Simulation summary

formula & symmetry & case & method & remark & result \\
\hline
Ag$_5$Al$_2$Au$_{12}$ & Immm & - & r2SCAN & - & plasma frequency ω$_p$ 6.29 eV; root-mean-square Fermi velocity 9.81 ×10⁵ m/s; ρ·λ 12.8 ×10⁻¹⁶ Ω m²; minimum unscreened plasma frequency 5.81 eV; maximum plasma frequency 6.70 eV; product of bulk resistivity and mean free path (ρ$_{0λ}$) along the optimal axis 11.4 ×10⁻¹⁶ Ω m² \\
monoclinic zirconia & P2$_1$/c & hydrogen interstitial defect complexed with a substitutional tantalum impurity at the zirconium site & r2SCAN & - & transition level ε(2+/0) measured from the VBM 2.95 eV; transition level ε(0/-) measured from the VBM 4.18 eV \\
SrZnO$_2$ (strontium zinc oxide) & I-42d & - & r2SCAN shifted to the HSE06 gap & - & RI (long-wavelength limit) 1.89; optical permittivity ε$_{opt}$ 3.57; n(589 nm) 1.93; static electronic birefringence 0.071; refractive-index anisotropy at 589 nm 0.070; Abbe number 31 \\
Cs$_2$Pt$_3$Se$_6$U & Fmmm & - & r2SCAN+rVV10 & - & modulus of rigidity 13.4 GPa; Young's modulus 34.7 GPa; Poisson's coefficient ν 0.30; theoretical density 7.53 g/cm³; B 25.3 GPa; universal elastic anisotropy (A$_U$) 0.83 \\
K$_2$NaO$_4$Sb & I-4 & - & PBEsol+D3 & - & electron effective mass 0.47 mₑ \\
Al$_2$CuSr$_2$ & Immm & - & r2SCAN & - & interband contribution to ε$_2$ at 3 eV 7.5; interband contribution to ε$_2$ at 5 eV 4.0 \\
F$_6$MnPt & R-3 & ε_[11-20] = +2%, uniaxial & PBEsol+DMFT & - & largest persistent d-electron local moment in the paramagnet 4.879 μB; maximum short-time (τ = 0) d-shell moment 4.892 μB \\
P-3m1 PtS2(0001) on R-3m Bi2Se3(0001) & - & - & r2SCAN+rVV10 with HSE06 band edges & - & valence band discontinuity ΔE$_v$ (positive if higher in PtS$_2$) -0.0489 eV; conduction band discontinuity ΔE$_c$ (positive if higher in PtS$_2$) 0.930 eV \\
CsBa2Cr2F11 & I4/mmm & - & r2SCAN+U & - & bulk modulus divided by modulus of rigidity 2.52; longitudinal sound velocity 3.89 km s⁻¹; sound velocity v$_T$ (shear mode) 1.98 km s⁻¹; Debye velocity 2.22 km s⁻¹; θ$_{Debye}$ 256 K; minimum lattice contribution to the thermal conductivity 0.65 W/mK \\
C$_2$Sc$_3$ & P2/m & - & r2SCAN & - & atomic volume 15.9 A^3/atom \\
Tb$_2$Au$_2$In & P4/mbm & - & r2SCAN & - & electrical resistivity at 300 K 52.0 uOhm cm \\
non-crystalline AlHfO (atomic ratio Al:Hf:O = 25:12.5:62.5) & - & substitutional zirconium impurity at the aluminum site, average over sites, Fermi level at the VBM, μ_Zr from ω-Zr and μ_Al from fcc Al & r2SCAN & the same calculation in HSE06 failed its lab check; a learned potential made the glass & E$_{form}$ for charge state +1 -2.72 eV; E$_{form}$ for charge state 0 1.11 eV; E$_{form}$ for charge state -1 5.19 eV \\
Bi$_5$Cl$_{12}$Ga$_3$ & R-3c & - & r2SCAN+rVV10 & - & EFG V$_{zz}$ (Ga) 2.17 ×10²¹ V/m²; Ga-site field-gradient asymmetry parameter 0.70; Ga quadrupolar coupling constant C$_Q$ (absolute value) 8.99 MHz; highest-frequency Ga NQR line 4.85 MHz \\
Sr8PtN4 & R-3m & - & r2SCAN+rVV10 & - & partial DOS of Sr 4d states at E$_F$ per eV and Sr atom 0.097; partial DOS of Pt 5d states at E$_F$ per eV and Pt atom 0.044; partial DOS of N 2p states at E$_F$ per eV and N atom 0.074 \\
antarcticite (CaCl$_2$·6H$_2$O) & - & - & r2SCAN+rVV10 and r2SCAN & - & electron Fröhlich parameter α$_e$ 3.17; polaron binding energy E$_{pol}$ (electron) 164 meV; m*$_{pol}$ (electron) 0.90 mₑ; Frohlich coupling strength for holes 8.30; average LO phonon energy 49 meV \\
Ge$_2$IrNi & P2$_1$/m & - & r2SCAN & - & B$_0$ 168 GPa \\